Simulation summary

According to r²SCAN+U, Fe<sub>12</sub>O<sub>13</sub> (P1, no. 1) has a vibrational free energy F<sub>vib</sub> at T = 50 K of 56 meV per atom, a vibrational free energy F<sub>vib</sub> at T = 100 K of 54 meV per atom, a vibrational free energy F<sub>vib</sub> at T = 200 K of 45 meV per atom, a vibrational free energy F<sub>vib</sub> at T = 298 K of 28 meV per atom, a vibrational free energy F<sub>vib</sub> at T = 600 K of -65 meV per atom and a vibrational free energy F<sub>vib</sub> at T = 1000 K of -244 meV per atom.
According to r²SCAN+rVV10, GeS<sub>2</sub> (Ibam, no. 72) has a vibrational free energy F<sub>vib</sub> at T = 50 K of 43 meV per atom, a vibrational free energy F<sub>vib</sub> at T = 100 K of 38 meV per atom, a vibrational free energy F<sub>vib</sub> at T = 200 K of 21 meV per atom, a vibrational free energy F<sub>vib</sub> at T = 298 K of -6 meV per atom, a vibrational free energy F<sub>vib</sub> at T = 600 K of -129 meV per atom and a vibrational free energy F<sub>vib</sub> at T = 1000 K of -350 meV per atom.
At the r²SCAN+rVV10 level, In<sub>2</sub>CdSe<sub>4</sub> (I-42m, no. 121) shows a vibrational free energy F<sub>vib</sub> at T = 50 K of 23 meV per atom, a vibrational free energy F<sub>vib</sub> at T = 100 K of 17 meV per atom, a vibrational free energy F<sub>vib</sub> at T = 200 K of -9 meV per atom, a vibrational free energy F<sub>vib</sub> at T = 298 K of -46 meV per atom, a vibrational free energy F<sub>vib</sub> at T = 600 K of -204 meV per atom and a vibrational free energy F<sub>vib</sub> at T = 1000 K of -472 meV per atom.
At the r²SCAN level, YCu<sub>3</sub>O<sub>8</sub>Se<sub>2</sub>Cl (Pmmn, no. 59) shows a vibrational free energy F<sub>vib</sub> at T = 50 K of 61 meV per atom, a vibrational free energy F<sub>vib</sub> at T = 100 K of 59 meV per atom, a vibrational free energy F<sub>vib</sub> at T = 200 K of 46 meV per atom, a vibrational free energy F<sub>vib</sub> at T = 298 K of 26 meV per atom, a vibrational free energy F<sub>vib</sub> at T = 600 K of -73 meV per atom and a vibrational free energy F<sub>vib</sub> at T = 1000 K of -260 meV per atom.
At the r²SCAN+U level, Magnéli phase Ti<sub>7</sub>O<sub>13</sub> shows a vibrational free energy F<sub>vib</sub> at T = 50 K of 71 meV per atom, a vibrational free energy F<sub>vib</sub> at T = 100 K of 70 meV per atom, a vibrational free energy F<sub>vib</sub> at T = 200 K of 64 meV per atom, a vibrational free energy F<sub>vib</sub> at T = 298 K of 51 meV per atom, a vibrational free energy F<sub>vib</sub> at T = 600 K of -25 meV per atom and a vibrational free energy F<sub>vib</sub> at T = 1000 K of -181 meV per atom.
According to r²SCAN+rVV10, B<sub>2</sub>S<sub>3</sub> (P2<sub>1</sub>/c, no. 14) has a vibrational free energy F<sub>vib</sub> at T = 50 K of 79 meV per atom, a vibrational free energy F<sub>vib</sub> at T = 100 K of 76 meV per atom, a vibrational free energy F<sub>vib</sub> at T = 200 K of 64 meV per atom, a vibrational free energy F<sub>vib</sub> at T = 298 K of 46 meV per atom, a vibrational free energy F<sub>vib</sub> at T = 600 K of -44 meV per atom and a vibrational free energy F<sub>vib</sub> at T = 1000 K of -216 meV per atom.
According to r²SCAN, Ga<sub>2</sub>Ni<sub>3</sub>Y (P6/mmm, no. 191) has a vibrational free energy F<sub>vib</sub> at T = 50 K of 31 meV per atom, a vibrational free energy F<sub>vib</sub> at T = 100 K of 28 meV per atom, a vibrational free energy F<sub>vib</sub> at T = 200 K of 10 meV per atom, a vibrational free energy F<sub>vib</sub> at T = 298 K of -19 meV per atom, a vibrational free energy F<sub>vib</sub> at T = 600 K of -151 meV per atom and a vibrational free energy F<sub>vib</sub> at T = 1000 K of -386 meV per atom.
At the r²SCAN level, BaAu2(SO4)4 (C2/m) shows a vibrational free energy F<sub>vib</sub> at T = 50 K of 91 meV per atom, a vibrational free energy F<sub>vib</sub> at T = 100 K of 89 meV per atom, a vibrational free energy F<sub>vib</sub> at T = 200 K of 78 meV per atom, a vibrational free energy F<sub>vib</sub> at T = 298 K of 61 meV per atom, a vibrational free energy F<sub>vib</sub> at T = 600 K of -23 meV per atom and a vibrational free energy F<sub>vib</sub> at T = 1000 K of -185 meV per atom.
According to r²SCAN+U, CaVB<sub>2</sub>O<sub>6</sub> (P-1, no. 2) has a vibrational free energy F<sub>vib</sub> at T = 50 K of 98 meV per atom, a vibrational free energy F<sub>vib</sub> at T = 100 K of 97 meV per atom, a vibrational free energy F<sub>vib</sub> at T = 200 K of 91 meV per atom, a vibrational free energy F<sub>vib</sub> at T = 298 K of 80 meV per atom, a vibrational free energy F<sub>vib</sub> at T = 600 K of 13 meV per atom and a vibrational free energy F<sub>vib</sub> at T = 1000 K of -125 meV per atom.
At the r²SCAN level, Zr3Al4C6 (R-3m) shows a vibrational free energy F<sub>vib</sub> at T = 50 K of 79 meV per atom, a vibrational free energy F<sub>vib</sub> at T = 100 K of 78 meV per atom, a vibrational free energy F<sub>vib</sub> at T = 200 K of 73 meV per atom, a vibrational free energy F<sub>vib</sub> at T = 298 K of 61 meV per atom, a vibrational free energy F<sub>vib</sub> at T = 600 K of -9 meV per atom and a vibrational free energy F<sub>vib</sub> at T = 1000 K of -155 meV per atom.
According to r²SCAN, CoLiAs (P4/nmm, no. 129) has a vibrational free energy F<sub>vib</sub> at T = 50 K of 42 meV per atom, a vibrational free energy F<sub>vib</sub> at T = 100 K of 40 meV per atom, a vibrational free energy F<sub>vib</sub> at T = 200 K of 27 meV per atom, a vibrational free energy F<sub>vib</sub> at T = 298 K of 4 meV per atom, a vibrational free energy F<sub>vib</sub> at T = 600 K of -107 meV per atom and a vibrational free energy F<sub>vib</sub> at T = 1000 K of -313 meV per atom.
At the r²SCAN level, BeCa<sub>2</sub>Si<sub>2</sub>O<sub>7</sub> (P-42<sub>1</sub>m, no. 113) shows a vibrational free energy F<sub>vib</sub> at T = 50 K of 90 meV per atom, a vibrational free energy F<sub>vib</sub> at T = 100 K of 89 meV per atom, a vibrational free energy F<sub>vib</sub> at T = 200 K of 82 meV per atom, a vibrational free energy F<sub>vib</sub> at T = 298 K of 70 meV per atom, a vibrational free energy F<sub>vib</sub> at T = 600 K of 1 meV per atom and a vibrational free energy F<sub>vib</sub> at T = 1000 K of -142 meV per atom.